{"formula": "ZnGeP₂(110) deposited on CuGaS₂(110)", "xc": "r2SCAN+rVV10", "interfacial work of separation [J/m2]": 1.71, "shortest nearest-neighbor distance across the interface [Å]": 2.22, "interface dipole potential [eV]": -0.0209}
{"formula": "hexagonal lanthanum oxysulphide", "case": "neutral Vac_S center, S-rich", "xc": "r2SCAN meta-GGA", "formation energy without structural relaxation [eV]": 5.30, "change in total magnetic moment [μ_B]": 0.0}
{"formula": "HfZrO₄ (hafnium zirconate)", "sg": "I4₁/a, #88", "case": "conduction-band electrons", "xc": "HSE06 with spin–orbit coupling", "peak thermoelectric power factor per relaxation time at 300 K [×10¹⁰ W/(m K² s)]": 13, "peak thermoelectric power factor per relaxation time at 600 K [×10¹⁰ W/(m K² s)]": 32, "peak thermoelectric power factor per relaxation time at 900 K [×10¹⁰ W/(m K² s)]": 44}
{"formula": "UFe₂Si₂", "sg": "I4/mmm, #139", "case": "+2.25% biaxial strain in the (001) plane, other dimensions held", "xc": "TM", "density of states within about 0.2 eV of the Fermi energy [states/eV per atom]": 0.762, "spin polarization near E_F [%]": 36.15, "largest on-site spin moment [μ_B]": 1.731, "energy relative to the unstrained structure [meV per atom]": 10.87, "avg. in-plane stress (+ = tension) [GPa]": 7.122}
{"formula": "Ge₀.₉₆₈₇₅Si₀.₀₃₁₂₅/ZnTe₀.₁₈₇₅Se₀.₈₁₂₅ heterojunction on a (110) Ge substrate", "xc": "HSE06 with spin–orbit coupling", "valence-band edge of Ge0.96875Si0.03125 above that of ZnTe0.1875Se0.8125 [eV]": 1.160, "calculated band gap of Ge0.96875Si0.03125 [eV]": 0.724, "calculated band gap of ZnTe0.1875Se0.8125 [eV]": 2.020}
{"formula": "Er₃Cu₄Sn₄", "sg": "Immm, #71", "xc": "r2SCAN meta-GGA", "ω_p [eV]": 3.20, "square root of the mean-square Fermi velocity [×10⁵ m/s]": 6.43, "resistivity–mean free path product (ρλ) [×10⁻¹⁶ Ω m²]": 32.9, "lowest plasma frequency ω_p [eV]": 2.55, "largest principal plasma frequency [eV]": 3.89, "electrical resistivity times electron mean free path (ρ·λ) for transport along the best axis [×10⁻¹⁶ Ω m²]": 23.8}
{"formula": "Fm-3m NbN(100) on Imma MgB7(010)", "xc": "r2SCAN+rVV10", "shortest nearest-neighbor distance across the interface [Å]": 1.98, "interface dipole potential [eV]": -0.69}
{"formula": "CdZn₇Te₈", "sg": "P3m1, #156", "xc": "HSE06 hybrid DFT", "calculated E_g^dir [eV]": 1.875}
{"formula": "YPd₃S₄", "sg": "Pm-3n, #223", "xc": "r2SCAN meta-GGA", "volume [Å^3/atom]": 18.6}
{"formula": "Ba₄SnTe₅", "sg": "I4, #79", "xc": "r2SCAN+rVV10", "C16 [GPa]": -12.5}
{"formula": "Zn₄P₆ON₁₂", "sg": "I-43m, #217", "case": "Vac_Zn center", "xc": "r2SCAN with HSE06 band edges", "number of unpaired spins in charge state +2": 0.00, "number of unpaired spins in charge state 0": 2, "number of unpaired spins in charge state -1": 1, "number of unpaired spins in charge state -2": 0.00}
{"formula": "Y4Zr3O12", "sg": "P1", "case": "at 600 K", "xc": "r2SCAN meta-GGA", "50% thermal conductivity accumulation frequency [cm^-1]": 59, "90% thermal conductivity accumulation frequency [cm^-1]": 211}
{"formula": "Pmmn Cu3Sn(100) on P-6m2 ZrTe(10-11)", "xc": "r2SCAN+rVV10", "shortest nearest-neighbor distance across the interface [Å]": 2.68, "CPD [eV]": 1.51}
{"formula": "Tb₂BiO₂", "sg": "I4/mmm, #139", "xc": "r2SCAN meta-GGA", "net spin moment [μ_B/atom]": 2.38}
{"formula": "NdZn₃", "sg": "Pnma, #62", "xc": "r2SCAN meta-GGA", "Drude plasma frequency in the a direction [eV]": 3.3, "b-axis plasma energy [eV]": 3.2, "plasma frequency ω_p along c [eV]": 3.4}
{"formula": "Rb₃YAc₂O₆", "sg": "C2/m, #12", "xc": "r2SCAN with spin–orbit coupling", "valence-band spin splitting Δ_v [meV]": 0.00, "valence-band spin-splitting strength α_v [eV Å]": 0.00, "spin splitting of the conduction band [meV]": 0.00, "linear spin-splitting coefficient of the conduction band [eV Å]": 0.00}
{"formula": "ZnBr2", "sg": "I41/acd", "case": "interstitial Cu, in the growth that favours it most", "xc": "r2SCAN+rVV10 with HSE06 band edges", "defect formation energy at mid-gap [eV]": 1.16}
{"formula": "La₂RuAg", "sg": "P2/m, #10", "xc": "r2SCAN meta-GGA", "abs(C_Q) for Ru [MHz]": 121, "max. NQR freq. (Ru) [MHz]": 36.0, "electric field gradient V_zz at Ag [×10²¹ V/m²]": 2.31, "Ag quadrupolar asymmetry parameter η_Q": 0.09}
{"formula": "K₃Ca₂PtO₆", "sg": "C2/m, #12", "xc": "HSE06 hybrid DFT", "largest absolute integrated magnetization in any Pt atomic sphere [μ_B]": 0.42, "largest absolute integrated magnetization in any O atomic sphere [μ_B]": 0.11}
{"formula": "Cu₂(OH)₃Cl (tribasic copper chloride)", "sg": "P2₁/c, #14", "xc": "r2SCAN+U", "hull distance [meV per atom]": 0.0, "volumetric mass density [g cm⁻³]": 3.76, "experiment": "Cu2(OH)3Cl (atacamite, Pnma): density = 3.76 g/cm³"}
{"formula": "Ba₂Rh₅B₄", "sg": "Fmmm, #69", "xc": "r2SCAN meta-GGA", "real part ε_1 of the complex permittivity for 633 nm light": 3.7, "ε″(633 nm)": 16}
{"formula": "CdSiN₂", "sg": "I-42d, #122", "case": "-1.2% biaxial strain in the (001) plane", "xc": "PET-MAD-S 1.6+D3(BJ) (machine-learned potential)", "volume [Å^3/atom]": 11.5}
{"formula": "MoP (molybdenum monophosphide)", "sg": "P-6m2, #187", "xc": "r2SCAN meta-GGA", "Mo 4d projected DOS at the Fermi level (states/eV per Mo atom)": 0.63, "P 3p projected DOS at the Fermi level (states/eV per P atom)": 0.076}
{"formula": "Mg₂Rh₂IrZn₅", "sg": "P4/mbm, #127", "xc": "r2SCAN meta-GGA", "volume [Å^3/atom]": 15.1}